First-principles data

InAgCaSr in #216
functional: r²SCAN
average volume per atom: 29.3 A^3/atom

ScBi2Rb3Se6 in #12
functional: HSE06
calculated VBM–CBM gap: 2.24 eV

arsenic triselenide in #12, hole self-trapping
functional: r2SCAN+rVV10
remark: no self-trapped carrier was found
polaron self-trapping energy: 0.00 eV

MgIn2Ga2 in P4/mbm
functional: r²SCAN
In quadrupolar coupling magnitude: 76.5 MHz
highest zero-field quadrupole resonance frequency of the In nuclei: 12.1 MHz
electric field gradient Vzz at Ga: -2.95 ×10²¹ V/m²
gallium electric field gradient (EFG) asymmetry parameter: 0.99
Ga quadrupolar coupling magnitude: 12.2 MHz
highest zero-field quadrupole resonance frequency of the Ga nuclei: 7.03 MHz

AlMnO4 in #109
functional: r2SCAN+U
3d-projected electron count per Mn site in the occupied bands: 4.7
occupied Mn 3d band centre relative to EF: -4.30 eV
3p-projected electron count per Al site in the occupied bands: 0.6
occupied Al 3p band centre relative to EF: -4.36 eV
2p-projected electron count per O site in the occupied bands: 4.9
occupied O 2p band centre relative to EF: -3.10 eV

AlNi4Y in #65
functional: r²SCAN
mean atoms-in-molecules (AIM) charge on Y: 1.71 e
mean atoms-in-molecules (AIM) charge on Ni: -0.86 e
mean atoms-in-molecules (AIM) charge on Al: 1.72 e

Zr3S3Se2Te in #8, biaxially strained by -0.75% in the (001) plane
functional: OFR2
remark: doubtful: the gap is so narrow that the bands may be crossed or inverted
calculated Eg (direct): 0.269 eV

CaNi2(PO4)2 in R-3
functional: r2SCAN+U
elastic stiffness constant C11: 223 GPa
elastic stiffness constant C12: 94.9 GPa
elastic stiffness constant C13: 51.9 GPa
elastic stiffness constant C33: 90.6 GPa
elastic stiffness constant C44: 48.6 GPa
elastic stiffness constant C14: 1.8 GPa

cubic ytterbium oxide
functional: r²SCAN
electric field gradient Vzz at O: 0.76 ×10²¹ V/m²
oxygen electric field gradient (EFG) asymmetry parameter: 0.87
O quadrupolar coupling magnitude: 0.470 MHz
highest zero-field quadrupole resonance frequency of the O nuclei: 0.127 MHz

TlCsGeSeS2 in #12
functional: r2SCAN+rVV10
energy above the convex hull: 0.0 meV per atom
cohesive energy: 3.50 eV/atom
mass density: 4.95 g cm⁻³
spin-orbit-corrected formation energy per atom: -0.798 eV/atom

calcium aluminum pentahydride in #14, hole carriers
functional: HSE06+SOC
thermoelectric power at 600 K and a carrier density of 1e+18 cm⁻³: 576 uV/K
thermoelectric power at 600 K and a carrier density of 1e+19 cm⁻³: 380 uV/K
thermoelectric power at 600 K and a carrier density of 1e+20 cm⁻³: 199 uV/K
thermoelectric power at 600 K and a carrier density of 1e+21 cm⁻³: 87 uV/K

CuLuO2 in #166
functional: r2SCAN+D3(BJ)-ATM
remark: without LO-TO splitting
highest Γ-point phonon frequency: 696 cm⁻¹

BiCaO3 in #14
functional: HSE06+SOC
900 K thermoelectric power (TEP) without doping: -243 uV/K

brannerite-type magnesium metavanadate in #12, Cr incorporated on the Mg sublattice
functional: r2SCAN with HSE06 band edges
remark: further charges may be stable
(4+/1+) thermodynamic transition level above the valence band edge: 1.15 eV
(4+/1+) thermodynamic transition level below the conduction band edge: 3.01 eV
(1+/0) thermodynamic transition level above the valence band edge: 3.02 eV
(1+/0) thermodynamic transition level below the conduction band edge: 1.14 eV

Pt6Ba2GeAs in #166, (11-20) slab, film 6.7 angstroms in thickness
functional: r²SCAN
density of electronic states g(E) within roughly 0.2 eV on either side of the Fermi level: 0.493 states/eV per atom

gamma-copper(I) iodide, at 1 gigapascals
functional: HSE06
calculated VBM–CBM gap: 2.78 eV
experimental value: CuI (F-43m) at ambient pressure: band gap = 2.95 eV (298 K)